Simulation summary

At the r2SCAN level, hexagonal Sc2RhAl3 (space group P63/mmc) shows a N(EF) of 0.31 per eV per atom. At the r2SCAN level, Sr2Rh4Ga3Sn (space group P-4m2) shows a ΔHf of -0.70 eV per atom. At the HSE06 level, orthorhombic ScAuOSe (space group Cmme) shows a wavenumber of the lowest-lying optical phonon at the Brillouin zone centre (negative if imaginary) of -35.99 cm⁻¹. At the r2SCAN level, tetragonal Mg6ZnSn (space group P4/mmm) shows a Zn 3d projected DOS at the Fermi level (states/eV per Zn atom) of 0.006, a Sn 5s projected DOS at the Fermi level (states/eV per Sn atom) of 0.036 and a Sn 5p projected DOS at the Fermi level (states/eV per Sn atom) of 0.41.